DFT results

L10 NiMn (P4/mmm) / MACE-MPA-0 (machine-learned potential) / conventional cell volume (Z = 1): 25.26 Å³ / volume per atom: 12.63 Å³
TiNbMn4 (P-3m1) / MACE-MPA-0 (machine-learned potential) / unit-cell volume (12 atoms): 154.8 Å³ / volume per atom: 12.90 Å³
CsLi2Sb (R-3m) / r²SCAN / unit cell volume (hexagonal axes): 389.8 Å³ / number of formula units Z: 3
Na6O2BrCl (Fm-3m) / PW91 / unit-cell volume: 771.9 Å³ / number of formula units Z: 4
Cu3In2AlO6 (C2/m) / MACE-MPA-0 (machine-learned potential) / volume of the conventional unit cell: 311.5 Å³ / number of atoms in the cell: 24
Hf4RuN4 (I4/m) / MACE-MPA-0 (machine-learned potential) / unit-cell volume (Z = 2): 224.6 Å³
SnMn3STe3 (P3m1) / GGA-PBEsol / volume of the conventional unit cell: 242.7 Å³ / number of atoms in the cell: 8
Rh2Ga2Sn (P-3m1) / optB86b-vdW / unit cell volume (5 atoms): 85.91 Å³
Ba2Pd4In3Bi (P-4m2) / r²SCAN / unit cell volume: 251.9 Å³ / number of atoms in the cell: 10
Ca6SbP5 (P31m) / r²SCAN / unit cell volume (Z = 1): 307.7 Å³ / volume per atom: 25.64 Å³
TiCoSn (Pnma) / SevenNet-l3i5 (machine-learned potential) / cell volume (12 atoms): 201.3 Å³
HfZr3O8 (Pmm2) / SevenNet-l3i5 (machine-learned potential) / cell volume V: 139.6 Å³ / number of formula units Z: 1